Y2PdGa6 (P-3m1) by r²SCAN => ε1 at 633 nm -5.5, absorptive part ε2 of the complex permittivity for 633 nm light 24